DFT results

When Ca₂Cu₃Sn (R3̄m) is calculated with SevenNet-l3i5 (machine-learned potential), the unit cell volume (hexagonal axes, 18 atoms) is 352.9 Å³ and the volume per atom is 19.60 Å³.
When InAl3P3Bi (P3m1) is calculated with HSE06, the unit cell volume is 194.4 Å³, the number of formula units Z is 1 and the volume per atom is 24.30 Å³.
When CdMnS₂ (Cm) is calculated with PBEsol, the unit cell volume (8 atoms) is 178.4 Å³.
We ran r2SCAN on Sm2SiO4Te (Pbcm) and found that its unit cell volume (Z = 4) is 495.4 Å³.
When In₅Sb₄Bi (Cm) is calculated with PET-OMat-S (machine-learned potential), the unit cell volume (20 atoms) is 745.1 Å³.
We ran BLYP on HfMn₂P₂ (I4/mmm) and found that its unit cell volume is 137.5 Å³ and its number of formula units Z is 2.
When antimony(V) bromide (P6₃/mmc) is calculated with optB86b-vdW, the unit cell volume (Z = 2) is 435.4 Å³ and the volume per atom is 36.28 Å³.
When Ni₉Sn (P4/mmm) is calculated with PBEsol, the unit cell volume (Z = 2) is 224.2 Å³.
When Zr4AuAlN2 (P-6m2) is calculated with r2SCAN, the unit cell volume is 131.7 Å³ and the number of formula units Z is 1.
When Sc₅Si₆ (Cmmm) is calculated with r2SCAN+rVV10, the unit cell volume is 388.3 Å³ and the number of formula units Z is 2.
We ran r2SCAN on Cs₂Li₂SiO₄ (P1̄) and found that its unit cell volume (18 atoms) is 287.3 Å³.
When TlBiOF₂ (P4/nmm) is calculated with vdW-DF-cx, the unit cell volume (10 atoms) is 179.7 Å³.
We ran MACE-MPA-0 (machine-learned potential) on calcium sulphite (Pnma) and found that its unit cell volume (Z = 4) is 285.7 Å³.
When β-trisilicon tetranitride is calculated with PET-MAD-S 1.6+D3(BJ) (machine-learned potential), the unit cell volume is 144.4 Å³ and the number of atoms in the cell is 14.
When Th₂CeO₆ (Immm) is calculated with SevenNet-l3i5 (machine-learned potential), the unit cell volume (18 atoms) is 259.3 Å³.
When MgLa₂Zn₃ (P4/mmm) is calculated with vdW-DF3-opt2, the unit cell volume is 137.4 Å³ and the number of formula units Z is 1.
When Lu₃AlN (Pm3̄m) is calculated with MACE-MPA-0 (machine-learned potential), the unit cell volume (5 atoms) is 99.97 Å³.
We ran PBE on CaMoO3 (Pnma) and found that its unit cell volume (20 atoms) is 240.4 Å³.
We ran SOGGA on Pb₃SnS₄ (C2/c) and found that its unit cell volume (Z = 4) is 791.8 Å³ and its volume per atom is 24.74 Å³.
We ran SevenNet-0+D3(BJ) (machine-learned potential) on NaLiMn₃O₆ (C2) and found that its unit cell volume (22 atoms) is 241.3 Å³.
When CdPbSSe (R3m) is calculated with rev-vdW-DF2, the unit cell volume (hexagonal axes) is 305.3 Å³, the number of atoms in the cell is 12 and the volume per atom is 25.44 Å³.
When Nb₄WTe₂S₂ (Cm) is calculated with r2SCAN+rVV10, the unit cell volume (Z = 2) is 333.9 Å³.
When Li₄Cr₂RuO₇ (P1) is calculated with r2SCAN+rVV10, the unit cell volume (Z = 1) is 119.3 Å³ and the volume per atom is 8.520 Å³.
We ran HSE06 on MgCoFeO₄ (Imma) and found that its unit cell volume is 288.1 Å³, its number of atoms in the cell is 28 and its volume per atom is 10.29 Å³.
We ran PBEsol on TaW₂B₄ (Immm) and found that its unit cell volume (14 atoms) is 136.1 Å³ and its volume per atom is 9.720 Å³.
When TiNbCu₄Al₂ (P4/mmm) is calculated with PET-OMat-S (machine-learned potential), the unit cell volume (Z = 2) is 223.2 Å³.
We ran PET-OMAD-S (machine-learned potential) on CuInGa₄Se₈ (P4̄2m) and found that its unit cell volume (Z = 1) is 335.1 Å³.
When Sn₇SSe₅Te (R3m) is calculated with PBEsol, the unit cell volume (hexagonal axes, Z = 3) is 1113 Å³ and the volume per atom is 26.50 Å³.
When PdAuAg (I4mm) is calculated with LAK, the unit cell volume is 109.2 Å³ and the number of formula units Z is 2.
We ran SevenNet-l3i5 (machine-learned potential) on Cd2HfZrO6 (P4/mmm) and found that its unit cell volume is 141.0 Å³, its number of formula units Z is 1 and its volume per atom is 14.10 Å³.
We ran PBE on rock-salt columbium carbide and found that its unit cell volume (Z = 4) is 91.03 Å³.
When Cs₂SiP₂ (Ibam) is calculated with r2SCAN, the unit cell volume (Z = 4) is 668.7 Å³.